First-principles data

Crystal	Space group	System	expt.	Method	Result
InMgBi	P4/nmm, #129	-	-	r2SCAN meta-GGA	density ρ 6.712 g/cm³; mean nearest-neighbour (NN) spacing 3.076 Å; cell length a 4.921 Å; c 7.112 Å; mean distance between the indium site and the 9 closest atoms 3.366 Å
Zn2TeS	P-4m2	-	-	r²SCAN+rVV10	density ρ 5.13 g/cm³; ΔE vs. competing phases 66 meV per atom; cohesive energy of the solid 2.92 eV per atom
TiMnSi	P-62m, #189	-	-	r2SCAN meta-GGA	density ρ 5.08 g/cm³; ΔE vs. competing phases -108 meV per atom; cohesive energy of the solid 4.86 eV per atom; density of states at the Fermi level 0.44 per eV per atom
NaMn2CuAs2	Amm2, #38	-	-	r2SCAN meta-GGA	density ρ 5.06 g/cm³; ΔE vs. competing phases 31 meV per atom; cohesive energy of the solid 3.32 eV per atom
NaB5C	P4/nmm	-	-	DFT (PBE)	density ρ 2.19 g/cm³; ΔE vs. competing phases -67 meV per atom; cohesive energy of the solid 5.89 eV per atom
K2MoCl6	Fm-3m, #225	-	-	DFT (PBE)	density ρ 2.53 g/cm³; ΔE vs. competing phases -40 meV per atom; cohesive energy of the solid 3.29 eV per atom; density of states at the Fermi level 0.81 per eV per atom
Yb2ZrS4	I4/mmm, #139	-	-	BEEF-vdW	density ρ 5.78 g/cm³; density of states at the Fermi level 0.23 per eV per atom
rock-salt BaSe	Fm-3m, #225	-	density = 5.02 g/cm³ (cubic, 298 K), cohesive energy = 800 kJ/mol (heats of formation)	r²SCAN+rVV10	density ρ 4.98 g/cm³; ΔE vs. competing phases -340 meV per atom; cohesive energy of the solid 4.86 eV per atom
Y2PdAg2	I4/mmm, #139	-	-	r2SCAN meta-GGA	density ρ 7.79 g/cm³; ΔE vs. competing phases 35 meV per atom; cohesive energy of the solid 4.14 eV per atom; density of states at the Fermi level 0.48 per eV per atom
Li2NiFe3F12	P2	-	-	HSE06 hybrid DFT	density ρ 3.86 g/cm³
NaSrAsTe3	P1	-	-	r²SCAN+rVV10	density ρ 4.67 g/cm³; ΔE vs. competing phases 63 meV per atom; cohesive energy of the solid 3.19 eV per atom
Sc4Zr4Pt7Cu	Cmmm, #65	spin-paired calculation	-	r2SCAN meta-GGA	density ρ 11.31 g/cm³; cohesive energy of the solid 6.19 eV per atom; density of states at the Fermi level 0.742 per eV per atom